formula & symmetry & theory & spectral width of the hyperbolic regime [eV] & ⟨ε2^inter⟩ (800–2500 nm) \\
\hline
Mg8Sn & I4/mmm, no. 139 & DFT (r2SCAN) & 0.00 & 59 \\
Pt4CuZnAl2 & R-3m, no. 166 & DFT (r2SCAN) & 0.00 & 14 \\
LaIrZnAl & R3m, no. 160 & DFT (r2SCAN) & 0.00 & 39 \\
ThNi & Pnma & DFT (r2SCAN) & 0.00 & 62 \\